Q: What does PBEsol give for CrInScF6 in #5?
A: The Hill-averaged shear modulus GH is 9.11 GPa, the aggregate Young's modulus Y (VRH) is 24.04 GPa, the highest spin moment of any atom is 3.200 μB, the ν_VRH is 0.319, the longitudinal acoustic velocity (polycrystalline average) is 3.163 km/s and the S-wave velocity of the polycrystalline material is 1.630 km/s.